## Ba2NbN3 (space group C2/c)
r2SCAN results
c_v at 298 K: 0.302 J/g·K

## C20H28Cd3N2O20 (space group P-1)
r2SCAN+rVV10 results
stiffness coefficient c45: -7.2 GPa
stiffness coefficient c46: 1.1 GPa
stiffness coefficient c56: 3.8 GPa